First-principles data

AlN (Fm-3m, cubic) | PBEsol+D3 | unit cell volume 65.97 Å³ | number of atoms in the cell 8
As2CsF8Rb (C2, monoclinic) | DFT (LDA) | unit cell volume 433.6 Å³ | number of formula units Z 2